Calculated properties

[r2SCAN meta-GGA] FeNi (R-3m): total spin moment per formula unit = 3.49 μB